Within PBEsol, ordered Ga0.5Al0.5N [#8] is found to have a unit cell volume of 261.9 Å³, a number of atoms in the cell of 24 and a volume per atom of 10.91 Å³.

Within PET-OMat-S (machine-learned potential), BiGeSbTe4 [#119] is found to have a unit cell volume (Z = 2) of 468.5 Å³.

Within MACE-MPA-0 (machine-learned potential), ordered Ga0.25Al0.75P0.75As0.25 [#160] is found to have a unit cell volume (hexagonal axes, 24 atoms) of 512.5 Å³.

Within r2SCAN, Sr2Pd6CuGe [C2/m] is found to have a unit cell volume of 405.6 Å³ and a number of formula units Z of 2.

Within HSE06, La4FeSb2S10 [Pbcm] is found to have a cell volume (68 atoms) of 1537 Å³.

TaPt2Cu [#59] was studied in r2SCAN, where its cell volume (8 atoms) equals 118.4 Å³.

M-type lutetium orthotantalate was studied in r2SCAN, where its cell volume V equals 283.9 Å³ and its number of formula units Z equals 4.

Within r2SCAN+D3(BJ)-ATM, BeS2 [#205] is found to have a cell volume of 168.2 Å³, a number of formula units Z of 4 and a volume per atom of 14.02 Å³.

Within r2SCAN+rVV10, Cs2AuPS4 [Pbcm] is found to have a volume of the conventional unit cell (32 atoms) of 966.7 Å³.

MgCu2S2 [#139] was studied in PET-OMat-S (machine-learned potential), where its cell volume V (Z = 2) equals 157.8 Å³ and its volume per atom equals 15.78 Å³.

Within r2SCAN, La2MgIr4Ge3 [#115] is found to have a unit cell volume of 189.3 Å³ and a number of formula units Z of 1.

Cu2WO4 [P-1] was studied in r2SCAN+U+rVV10, where its unit cell volume (28 atoms) equals 340.5 Å³.

Cs2CaCu2S4 [#12] was studied in optPBE-vdW, where its unit-cell volume (18 atoms) equals 471.1 Å³.

Within r2SCAN+rVV10, C4H12FeN10S4 [#2] is found to have a cell volume V (Z = 1) of 329.5 Å³ and a volume per atom of 10.63 Å³.

Within r2SCAN+rVV10, Cu2Mo2S5 [#2] is found to have a cell volume (72 atoms) of 1231 Å³.

Within MACE-MPA-0 (machine-learned potential), MgCd2ZnTeSe3 [#1] is found to have a unit-cell volume of 233.7 Å³ and a number of formula units Z of 1.

Within r2SCAN, α-molybdenum diboride is found to have a volume of the unit cell of 26.22 Å³ and a number of formula units Z of 1.

Ti3HfC3 [Cmcm] was studied in HISS, where its volume of the conventional unit cell (Z = 4) equals 332.4 Å³.

Within PET-OMAD-S+D3(BJ) (machine-learned potential), ordered BiSb3Se0.5S0.5Te5 [#6] is found to have a unit cell volume (20 atoms) of 579.2 Å³.

Within r2SCAN+rVV10, distorted 1T-niobium(IV) telluride is found to have a unit cell volume (18 atoms) of 479.5 Å³ and a volume per atom of 26.64 Å³.

Within r2SCAN, Pd3O4 [#65] is found to have a unit cell volume (Z = 2) of 173.9 Å³.

Within r2SCAN+rVV10, CoSnAs [P21/c] is found to have a unit cell volume (12 atoms) of 211.9 Å³ and a volume per atom of 17.66 Å³.

PbGeSe2 [#123] was studied in PBE, where its conventional cell volume equals 106.5 Å³ and its number of atoms in the cell equals 4.

Within SevenNet-l3i5 (machine-learned potential), W3Mo2 [#69] is found to have a cell volume V of 321.5 Å³, a number of formula units Z of 4 and a volume per atom of 16.07 Å³.

ordered CdPbSSe0.5Te0.5 [#38] was studied in LDA, where its cell volume V (16 atoms) equals 480.3 Å³.

Within LDA+U, hexagonal yttrium sesquioxide [#164] is found to have a unit cell volume (Z = 1) of 64.52 Å³ and a volume per atom of 12.90 Å³.

half-Heusler TiNiSb was studied in RPBE, where its conventional cell volume equals 216.0 Å³ and its number of formula units Z equals 4.

Within PET-OMAD-S (machine-learned potential), W2IrPt [#65] is found to have a unit cell volume of 119.1 Å³ and a number of atoms in the cell of 8.

nickel monosilicide [#71] was studied in r2SCAN, where its unit cell volume (Z = 4) equals 99.26 Å³ and its volume per atom equals 12.41 Å³.

Within WC, dialuminum triselenide [#109] is found to have a cell volume (Z = 4) of 552.8 Å³.

Within MS2, ZrAuGa [F-43m] is found to have a volume of the conventional unit cell (Z = 4) of 242.5 Å³ and a volume per atom of 20.21 Å³.

Within GFN1-xTB (tight binding), NbMoSSe3 [P3m1] (remark: doubtful: it relaxed to a cell whose proportions differ from the given one's by over 8%) is found to have a volume of the unit cell of 109.4 Å³ and a number of atoms in the cell of 6.